Computed values

* tungsten dioxide in P2₁: HSE06 cell volume (18 atoms) 194.4 Å³
* KGaSb4 in Pnma: r2SCAN conventional cell volume 805.0 Å³, number of atoms in the cell 24
* TaW₅Mo₂ in Pbam: r2SCAN unit cell volume (16 atoms) 256.8 Å³, volume per atom 16.05 Å³
* RbK2Au3Sb2 in R-3m: r2SCAN+rVV10 unit cell volume (hexagonal axes, 24 atoms) 722.4 Å³
* LiPF6 in R-3: PET-OMat-S (machine-learned potential) conventional cell volume (hexagonal axes) 281.1 Å³, number of formula units Z 3
* Ba₄HfZrTi₂O₁₂ in Amm2: SevenNet-0 (machine-learned potential) unit cell volume (40 atoms) 574.3 Å³
* Sc2SnPo4 in C2/m: r2SCAN+rVV10 unit cell volume 474.7 Å³, number of atoms in the cell 14, volume per atom 33.91 Å³
* SrPdCuAsSb in P4/nmm: PBEsol volume of the conventional unit cell 205.1 Å³, number of formula units Z 2
* Ti₆O in P3̄1c: SevenNet-0 (machine-learned potential) unit-cell volume 214.3 Å³, number of atoms in the cell 14, volume per atom 15.31 Å³
* Bi₂SeS₂ in R3m: r2SCAN+rVV10 unit cell volume (hexagonal axes, Z = 3) 406.1 Å³
* Rb₂PdBr₃I in Amm2: r2SCAN conventional cell volume 552.6 Å³, number of atoms in the cell 14, volume per atom 39.47 Å³
* Ti₃Ni in Pm3̄n: PBEsol volume of the conventional unit cell (Z = 2) 115.7 Å³
* ScGaO3 in C2/m: r2SCAN+rVV10 volume of the conventional unit cell 233.6 Å³, number of formula units Z 4
* NaMgP in P63mc: PBEsol cell volume (6 atoms) 147.3 Å³, volume per atom 24.54 Å³
* Ta₅Mo₄Co in P4/mmm: MACE-MPA-0 (machine-learned potential) unit cell volume 164.0 Å³, number of atoms in the cell 10
* LaPd₂Al in R3̄m: PBEsol unit cell volume (hexagonal axes, Z = 3) 242.7 Å³, volume per atom 20.22 Å³